Calculations on orthorhombic Sc<sub>3</sub>S (space group No. 63) with r²SCAN yield a lowest optical phonon at the zone centre (negative if imaginary) of 129.3 cm⁻¹, a mean linear thermal expansion coefficient at 300 K of 11.78 10⁻⁶/K, a mean Grüneisen parameter at 300 K of 1.339, a heat capacity at constant pressure at 300 K of 95.84 J/(mol K) and an entropy at 298.15 K of 115.12 J/(mol K). With r²SCAN, we obtain for tetragonal Cd<sub>2</sub>AgAlTe<sub>4</sub> (space group No. 121) a lowest optical phonon at the zone centre (negative if imaginary) of 33.38 cm⁻¹, a mean linear thermal expansion coefficient at 300 K of 6.581 10⁻⁶/K, a mean Grüneisen parameter at 300 K of 0.709, a heat capacity at constant pressure at 300 K of 192.72 J/(mol K) and an entropy at 298.15 K of 358.72 J/(mol K). With PET-OMAD-S (machine-learned potential), we obtain for VCr3 (space group Fm-3m) a lowest optical phonon at the zone centre (negative if imaginary) of 277.4 cm⁻¹, a mean linear thermal expansion coefficient at 300 K of 8.139 10⁻⁶/K, a mean Grüneisen parameter at 300 K of 1.745, a heat capacity at constant pressure at 300 K of 89.72 J/(mol K) and an entropy at 298.15 K of 92.28 J/(mol K). Calculations on cubic NbCoCuAl (space group No. 216) with r²SCAN yield a lowest optical phonon at the zone centre (negative if imaginary) of 141.6 cm⁻¹, a mean linear thermal expansion coefficient at 300 K of 9.308 10⁻⁶/K, a mean Grüneisen parameter at 300 K of 1.890, a heat capacity at constant pressure at 300 K of 93.00 J/(mol K) and an entropy at 298.15 K of 120.16 J/(mol K). With r²SCAN, we obtain for wurtzite-derived Mg<sub>2</sub>SbN<sub>3</sub> a lowest optical phonon at the zone centre (negative if imaginary) of 139.3 cm⁻¹, a mean linear thermal expansion coefficient at 300 K of 4.899 10⁻⁶/K, a mean Grüneisen parameter at 300 K of 0.848, a heat capacity at constant pressure at 300 K of 107.82 J/(mol K) and an entropy at 298.15 K of 94.38 J/(mol K). With PET-OMAD-S (machine-learned potential), we obtain for InAl2N3 (space group Cmc21) a lowest optical phonon at the zone centre (negative if imaginary) of 126.3 cm⁻¹, a mean linear thermal expansion coefficient at 300 K of 3.777 10⁻⁶/K, a mean Grüneisen parameter at 300 K of 0.834, a heat capacity at constant pressure at 300 K of 101.52 J/(mol K) and an entropy at 298.15 K of 86.46 J/(mol K). With GGA-PBEsol, we obtain for cubic CuGaSn (space group No. 216) a lowest optical phonon at the zone centre (negative if imaginary) of 128.8 cm⁻¹, a mean linear thermal expansion coefficient at 300 K of 18.04 10⁻⁶/K, a mean Grüneisen parameter at 300 K of 1.991, a heat capacity at constant pressure at 300 K of 75.51 J/(mol K) and an entropy at 298.15 K of 122.58 J/(mol K). With PET-OMAD-S (machine-learned potential), we obtain for orthorhombic InAl<sub>4</sub>As<sub>4</sub>Sb (space group No. 44) a lowest optical phonon at the zone centre (negative if imaginary) of 49.14 cm⁻¹, a mean linear thermal expansion coefficient at 300 K of 2.826 10⁻⁶/K, a mean Grüneisen parameter at 300 K of 0.342, a heat capacity at constant pressure at 300 K of 226.7 J/(mol K) and an entropy at 298.15 K of 324.6 J/(mol K). With PET-OMAD-S (machine-learned potential), we obtain for hexagonal Na<sub>3</sub>As (trisodium arsenide) (space group No. 194) a lowest optical phonon at the zone centre (negative if imaginary) of 59.85 cm⁻¹, a mean linear thermal expansion coefficient at 300 K of 24.27 10⁻⁶/K, a thermal expansion coefficient across the c axis at 300 K of 41.65 10⁻⁶/K, a thermal expansion coefficient along the c axis at 300 K of -10.50 10⁻⁶/K, a mean Grüneisen parameter at 300 K of 1.015 and a heat capacity at constant pressure at 300 K of 98.24 J/(mol K). Experimentally, it has a heat capacity of 97.769 J/(mol K) (single crystal, 298.15 K). With r²SCAN, we obtain for orthorhombic GaAlAsSb (space group No. 25) a lowest optical phonon at the zone centre (negative if imaginary) of 73.28 cm⁻¹, a mean linear thermal expansion coefficient at 300 K of 5.596 10⁻⁶/K, a mean Grüneisen parameter at 300 K of 0.717, a heat capacity at constant pressure at 300 K of 92.16 J/(mol K) and an entropy at 298.15 K of 129.76 J/(mol K). Calculations on orthorhombic Mo<sub>2</sub>PtNi (space group No. 47) with PET-OMAD-S (machine-learned potential) yield a lowest optical phonon at the zone centre (negative if imaginary) of 109.2 cm⁻¹, a mean linear thermal expansion coefficient at 300 K of 8.748 10⁻⁶/K, a mean Grüneisen parameter at 300 K of 2.450, a heat capacity at constant pressure at 300 K of 96.28 J/(mol K) and an entropy at 298.15 K of 131.04 J/(mol K). Calculations on orthorhombic Al<sub>2</sub>BiSbO<sub>8</sub> (space group No. 65) with PET-OMAD-S (machine-learned potential) yield a lowest optical phonon at the zone centre (negative if imaginary) of 98.78 cm⁻¹, a mean linear thermal expansion coefficient at 300 K of 5.052 10⁻⁶/K, a mean Grüneisen parameter at 300 K of 1.035, a heat capacity at constant pressure at 300 K of 217.6 J/(mol K) and an entropy at 298.15 K of 188.0 J/(mol K). With PET-OMAD-S (machine-learned potential), we obtain for tetragonal Mg<sub>2</sub>AgAlTe<sub>4</sub> (space group No. 121) a lowest optical phonon at the zone centre (negative if imaginary) of 40.59 cm⁻¹, a mean linear thermal expansion coefficient at 300 K of 5.782 10⁻⁶/K, a mean Grüneisen parameter at 300 K of 0.560, a heat capacity at constant pressure at 300 K of 188.80 J/(mol K) and an entropy at 298.15 K of 321.52 J/(mol K). With PET-OMAD-S (machine-learned potential), we obtain for Sc4YN5 (space group Immm) a lowest optical phonon at the zone centre (negative if imaginary) of 159.4 cm⁻¹, a mean linear thermal expansion coefficient at 300 K of 8.515 10⁻⁶/K, a mean Grüneisen parameter at 300 K of 1.805, a heat capacity at constant pressure at 300 K of 196.4 J/(mol K) and an entropy at 298.15 K of 169.5 J/(mol K). With GGA-PBEsol, we obtain for monoclinic YVO<sub>4</sub> (yttrium vanadate) (space group No. 13) (remark: doubtful: it relaxed to a cell whose proportions differ from the given one's by over 8%) a lowest optical phonon at the zone centre (negative if imaginary) of 131.8 cm⁻¹, a mean linear thermal expansion coefficient at 300 K of 7.244 10⁻⁶/K, a mean Grüneisen parameter at 300 K of 1.209, a heat capacity at constant pressure at 300 K of 112.68 J/(mol K) and an entropy at 298.15 K of 108.90 J/(mol K). Experimentally, YVO4 (I41/amd) has a linear thermal expansion coefficient of 7.3 10⁻⁶/K and a heat capacity of 104 J/(mol K) (single crystal, 300 K). With GGA-PBEsol, we obtain for tetragonal LaMg<sub>4</sub>Ge<sub>3</sub> (space group No. 123) a lowest optical phonon at the zone centre (negative if imaginary) of 68.00 cm⁻¹, a mean linear thermal expansion coefficient at 300 K of 15.61 10⁻⁶/K, a mean Grüneisen parameter at 300 K of 1.548, a heat capacity at constant pressure at 300 K of 192.48 J/(mol K) and an entropy at 298.15 K of 265.84 J/(mol K). Calculations on In4PAs3 (space group I-42m) with r²SCAN yield a lowest optical phonon at the zone centre (negative if imaginary) of 56.89 cm⁻¹, a mean linear thermal expansion coefficient at 300 K of 4.913 10⁻⁶/K, a mean Grüneisen parameter at 300 K of 0.632, a heat capacity at constant pressure at 300 K of 188.32 J/(mol K) and an entropy at 298.15 K of 294.40 J/(mol K). With GGA-PBEsol, we obtain for Heusler YCu<sub>2</sub>In a lowest optical phonon at the zone centre (negative if imaginary) of 107.7 cm⁻¹, a mean linear thermal expansion coefficient at 300 K of 15.88 10⁻⁶/K, a mean Grüneisen parameter at 300 K of 2.002, a heat capacity at constant pressure at 300 K of 100.28 J/(mol K) and an entropy at 298.15 K of 160.36 J/(mol K). With GGA-PBEsol, we obtain for O3-NaScO<sub>2</sub> a lowest optical phonon at the zone centre (negative if imaginary) of 167.9 cm⁻¹, a mean linear thermal expansion coefficient at 300 K of 13.30 10⁻⁶/K, a thermal expansion coefficient across the c axis at 300 K of 10.34 10⁻⁶/K, a thermal expansion coefficient along the c axis at 300 K of 19.22 10⁻⁶/K, a mean Grüneisen parameter at 300 K of 1.490 and a heat capacity at constant pressure at 300 K of 81.96 J/(mol K). With GGA-PBEsol, we obtain for trigonal CSi<sub>5</sub> (space group No. 156) a lowest optical phonon at the zone centre (negative if imaginary) of 95.74 cm⁻¹, a mean linear thermal expansion coefficient at 300 K of 2.925 10⁻⁶/K, a mean Grüneisen parameter at 300 K of 0.451, a heat capacity at constant pressure at 300 K of 114.90 J/(mol K) and an entropy at 298.15 K of 106.74 J/(mol K). Calculations on half-Heusler ScPtBi with PET-OMAD-S (machine-learned potential) yield a lowest optical phonon at the zone centre (negative if imaginary) of 133.5 cm⁻¹, a mean linear thermal expansion coefficient at 300 K of 10.44 10⁻⁶/K, a mean Grüneisen parameter at 300 K of 1.836, a heat capacity at constant pressure at 300 K of 72.99 J/(mol K) and an entropy at 298.15 K of 115.47 J/(mol K). With GGA-PBEsol, we obtain for cotunnite-type strontium dihydride (SrH2) a lowest optical phonon at the zone centre (negative if imaginary) of 80.56 cm⁻¹, a mean linear thermal expansion coefficient at 300 K of 14.65 10⁻⁶/K, a mean Grüneisen parameter at 300 K of 1.098, a heat capacity at constant pressure at 300 K of 42.39 J/(mol K) and an entropy at 298.15 K of 47.40 J/(mol K). Experiment gives SrH2 (Pnma) a heat capacity of 9.61 cal/(mol K) (298.15 K) and a standard entropy of 54 J/(mol K) (298 K). With r²SCAN, we obtain for cubic W<sub>3</sub>Ru (space group No. 223) a lowest optical phonon at the zone centre (negative if imaginary) of 70.94 cm⁻¹, a mean linear thermal expansion coefficient at 300 K of 5.897 10⁻⁶/K, a mean Grüneisen parameter at 300 K of 2.169, a heat capacity at constant pressure at 300 K of 99.28 J/(mol K) and an entropy at 298.15 K of 149.72 J/(mol K). Calculations on cubic Ni<sub>2</sub>Si (dinickel silicide) (space group No. 225) with r²SCAN yield a lowest optical phonon at the zone centre (negative if imaginary) of 251.6 cm⁻¹, a mean linear thermal expansion coefficient at 300 K of 8.657 10⁻⁶/K, a mean Grüneisen parameter at 300 K of 1.583, a heat capacity at constant pressure at 300 K of 67.11 J/(mol K) and an entropy at 298.15 K of 72.81 J/(mol K). As measured, Ni2Si (Pnma) has a linear thermal expansion coefficient of 16.5 10⁻⁶/K (298 K) and a heat capacity of 16.8 cal/(mol K) (293 K).